According to PET-OMat-S (machine-learned potential), lithium zinc nitride (LiZnN) (#215) has a unit-cell volume (Z = 4) of 124.2 Å³.
According to r²SCAN+D3(BJ), C18H10I2O2S2 (#14) has a cell volume V (Z = 2) of 868.0 Å³.
According to r²SCAN+U+rVV10, NaMnI4 (C2/m) has a unit cell volume of 417.5 Å³, a number of atoms in the cell of 12 and a volume per atom of 34.79 Å³.
At the r²SCAN level, HfFe2Si2 (I4/mmm) shows a unit cell volume of 140.1 Å³, a number of formula units Z of 2 and a volume per atom of 14.01 Å³.
At the PET-MAD-S 1.6+D3(BJ) (machine-learned potential) level, FrCuS (Cmcm) shows a unit cell volume of 414.7 Å³ and a number of atoms in the cell of 12.
At the MACE-MPA-0 (machine-learned potential) level, hafnium oxide (HfO2) (#205) shows a conventional cell volume of 138.2 Å³ and a number of formula units Z of 4.
At the AM05 level, Li2Pt3B (#212) shows a cell volume (Z = 4) of 307.2 Å³.
According to revTPSS, Mg4HfSnO8 (F-43m) has a unit cell volume (56 atoms) of 642.5 Å³ and a volume per atom of 11.47 Å³.
At the rev-vdW-DF2 level, chromium diselenide (CrSe2) (#227) shows a unit-cell volume (Z = 16) of 972.8 Å³.
According to PBEsol, NaMnBi (P4/nmm) has a conventional cell volume of 159.5 Å³ and a number of formula units Z of 2.
According to r²SCAN, Ag2PdAl (#129) has a volume of the conventional unit cell (Z = 2) of 127.1 Å³.
According to r²SCAN, LiCaGdSn (#216) has a unit-cell volume of 426.1 Å³ and a number of formula units Z of 4.
At the r²SCANh level, WMo2O6 (#162) shows a cell volume V (Z = 1) of 97.74 Å³.
According to HSE06, zinc silicate-III (#62) has a unit-cell volume of 352.5 Å³ and a number of formula units Z of 4.
According to r²SCAN, MgPt2Si2 (#11) has a cell volume (Z = 2) of 175.5 Å³.
According to r²SCAN, Sr2ScNbO6 (#12) has a conventional cell volume of 263.3 Å³ and a number of atoms in the cell of 20.
According to r²SCAN, LiRh2Sb (P63/mmc) has a unit cell volume (8 atoms) of 126.1 Å³.
According to SevenNet-0 (machine-learned potential), WAlS4 (#12) has a cell volume of 476.7 Å³ and a number of atoms in the cell of 24.
At the r²SCAN level, Cr3AsN (I4/mcm) shows a unit cell volume (20 atoms) of 238.0 Å³ and a volume per atom of 11.90 Å³.
At the PBE level, strontium hexaboride (SrB6) (#221) shows a unit-cell volume of 73.77 Å³, a number of atoms in the cell of 7 and a volume per atom of 10.54 Å³.
At the r²SCAN level, ZnIn4Se5 (#164) shows a volume of the conventional unit cell of 590.0 Å³, a number of formula units Z of 2 and a volume per atom of 29.50 Å³.
According to r²SCAN, Hf2Ta4Pd (I4/mmm) has a volume of the unit cell of 259.0 Å³ and a number of formula units Z of 2.
According to SevenNet-0+D3(BJ) (machine-learned potential), Bi7PS12 (#6) has a unit cell volume (20 atoms) of 477.2 Å³.
At the PBEsol level, Hf2Zr2TiSe10 (#160) shows a unit cell volume (hexagonal axes) of 930.4 Å³ and a number of formula units Z of 3.
At the PBE level, high tridymite (silica) shows a unit-cell volume (Z = 4) of 211.1 Å³ and a volume per atom of 17.59 Å³.
According to r²SCAN, D023-ZrGa3 has a unit-cell volume of 272.5 Å³ and a number of atoms in the cell of 16.
According to r²SCAN+rVV10, HfP (P-6m2) has a conventional cell volume of 36.42 Å³, a number of atoms in the cell of 2 and a volume per atom of 18.21 Å³.
According to PET-OMat-S (machine-learned potential), LaTi2In3 (P4/mmm) has a unit cell volume of 139.1 Å³ and a number of atoms in the cell of 6.
According to PBEsol, TiMoC (#160) has a volume of the conventional unit cell (hexagonal axes, Z = 3) of 112.0 Å³.
At the PBE level, TaNbTc2 (Fm-3m) shows a volume of the unit cell of 258.2 Å³ and a number of formula units Z of 4.
According to r²SCAN, In5P4As (#160) has a volume of the unit cell (hexagonal axes) of 788.1 Å³, a number of atoms in the cell of 30 and a volume per atom of 26.27 Å³.
At the r²SCAN level, Ag4IrPtNi2Al8 (#42) shows a volume of the conventional unit cell of 960.1 Å³ and a number of formula units Z of 4.